First-principles data

r2SCAN gives tetragonal LaCoZnGa2 in P4/mmm, #123 a plasma energy of 1.45 eV, a Fermi-surface rms average of vF of 3.11 ×10⁵ m/s, a ρ0λ product of 83.7 ×10⁻¹⁶ Ω m², a smallest principal plasma frequency of 1.09 eV, a maximum Drude plasma frequency of 1.60 eV and an electrical resistivity times electron mean free path (ρ·λ) for transport along the best axis of 67.3 ×10⁻¹⁶ Ω m².

MACE-MPA-0 (machine-learned potential) predicts that a neutral P vacancy (VP) (site 1 of 2) in orthorhombic SnIn2GeP4 in Fmm2, #42 (vs. pure elements, 32 atoms/cell) (remark: doubtful: it relaxed to a cell whose proportions differ from the given one's by over 8%) has a defect formation energy of 0.02 eV.

r²SCAN and PBEsol+U gives monoclinic NiAsF in P21, #4 (remark: signs depend on the cell's orientation) a piezo constant e34 of 0.00 C/m² and a piezo constant e36 of 0.00 C/m².

PBEsol predicts that the cubic NbMnCoGa(110) surface in F-43m, #216 (film thickness 4.2 Å) has a work function φ of 4.38 eV.

r²SCAN+rVV10 gives monoclinic C8H12FeKN8 in C2/c, #15 a principal EFG component Vzz at the K site of 1.84 ×10²¹ V/m², an electric field gradient asymmetry η at the potassium nucleus of 0.81, a K NQCC (absolute value) of 2.68 MHz, a maximum potassium nuclear quadrupole resonance (NQR) frequency of 1.48 MHz, a principal EFG component Vzz at the Fe site of 11.9 ×10²¹ V/m² and an electric field gradient asymmetry η at the iron nucleus of 0.19.

r²SCAN+rVV10 gives hexagonal RbV3Sb5 in P6/mmm, #191 a saturation magnetic polarisation Js of 0.024 T and a Fermi-level spin polarization of 34 %.

HSE06 predicts that the orthorhombic IrNi5(010) surface in Amm2, #38 (film thickness 6.4 Å) (remark: doubtful: the k-mesh, or the interpolation on it, may be too coarse) has a work function φ of 4.21 eV.

PET-OMat-S+D3(BJ) (machine-learned potential) predicts that monoclinic Au3NbSe2STe in Cm, #8 has a bulk modulus K of 31 GPa.

HSE06 with spin–orbit coupling gives electrons in Ba3MgSb2O9 in P63/mmc a Seebeck coefficient (1e+18 cm⁻³ doping, 600 K) of -465 uV/K, a Seebeck coefficient (1e+19 cm⁻³ doping, 600 K) of -271 uV/K and a Seebeck coefficient (1e+20 cm⁻³ doping, 600 K) of -106 uV/K.

r2SCAN predicts that orthorhombic Ca4La6IrPd39Al10 in Pmmm, #47 (remark: the magnetic order is undecided) has a largest local moment of 0.29 μ_B, a saturation magnetic polarisation Js of 0.01 T, an absolute value of the spin polarization at EF of 12 % and an energetic preference for ferromagnetism over the lowest-lying alternative ordering of -1 meV per magnetic atom.

r2SCAN gives rhombohedral Mg3Zr12N16 in R-3m, #166 a minimum plasma energy over polarizations of 1.39 eV, a middle principal plasma frequency normalised by the highest of 1, an α_sol (flat surface) of 64 %, a T_vis (daylight, 10 nm thick film) of 63 %, a localized surface plasmon resonance quality factor −ε1/ε2 at 633 nm of 0.00 and a spectral reflectance at 633 nm of 28 %.

r²SCAN+rVV10 predicts that monoclinic Sc3Br7Cl in Cm, #8 has a ΔHf of -1.96 eV per atom.